With PBEsol, we obtain for ordered BeSe0.75S0.25 [No. 215] a G_H of 56.40 GPa, an aggregate Young's modulus Y (VRH) of 138.0 GPa, a frequency of the highest optical mode at Γ in the computed cell of 624.9 cm⁻¹, a formation energy referenced to the F-43m phases of BeSe and BeS of 10.72 meV atom⁻¹, a polycrystalline Poisson's ratio ν (Hill average) of 0.224 and a polycrystalline longitudinal sound velocity of 6.369 km s⁻¹.
With PBEsol, we obtain for AlN3Sc2 [No. 164] ((10-10) in-plane biaxial strain of +1%) a theoretical smallest direct gap of 1.748 eV.
Calculations on CuTeTl [No. 198] with r2SCAN+rVV10 yield a magnetization M of 0.0 μB per atom.
Calculations on Au3Hg [R-3m] with r2SCAN+rVV10 yield a density of 18.06 g cm⁻³, a ΔE vs. competing phases of 62 meV atom⁻¹, a cohesive energy of 2.99 eV per atom and a DOS at the Fermi level of 0.26 per eV per atom.